GGA-PBEsol gives tetragonal Zr2Ag5 (I4/mmm) a cell volume (14 atoms) of 254.8 Å³ and a volume per atom of 18.20 Å³.
r²SCAN gives rhombohedral LiNi4Sb2 (R-3m) a volume of the conventional unit cell (hexagonal axes, 21 atoms) of 334.5 Å³.
r²SCAN gives orthorhombic MgFeTi4O10 (Amm2) a volume of the conventional unit cell of 364.8 Å³ and a number of atoms in the cell of 32.
MACE-MPA-0 (machine-learned potential) predicts that NiCu3 (P-6m2) has a unit cell volume (Z = 1) of 46.69 Å³.